Calculations on electrons in the conduction band of Ruddlesden–Popper NaO4PrTi with hybrid DFT (HSE06) yield a Seebeck coefficient at 600 K (doping 1e+18 per cm³) of -621 μV/K, a Seebeck coefficient at 600 K (doping 1e+19 per cm³) of -423 μV/K, a Seebeck coefficient at 600 K (doping 1e+20 per cm³) of -225 μV/K and a Seebeck coefficient at 600 K (doping 1e+21 per cm³) of -52 μV/K.